Computed values

GeNBr (space group No. 29)
functional: r²SCAN+D4
cell volume: 254.0 Å³
number of formula units Z: 4

LiHgBr3 (space group No. 62)
functional: r²SCAN+rVV10
cell volume: 572.8 Å³
number of formula units Z: 4
volume per atom: 28.64 Å³

Mn2RhAuSb2 (space group P-4m2)
functional: PBEsol
cell volume (6 atoms): 117.6 Å³

InAlNSb (space group No. 156)
functional: PBE+D3(BJ)
cell volume (Z = 1): 86.75 Å³

L12 Pt3Sn (space group No. 221)
functional: LDA
cell volume (Z = 1): 63.43 Å³

NaPbLaTe3 (space group No. 44)
functional: r²SCAN+rVV10
cell volume (Z = 2): 411.0 Å³
volume per atom: 34.25 Å³

BaCu2Se2 (space group No. 139)
functional: r²SCAN
cell volume (10 atoms): 215.1 Å³

Y6NiI10 (space group No. 2)
functional: PBEsol
cell volume (17 atoms): 601.4 Å³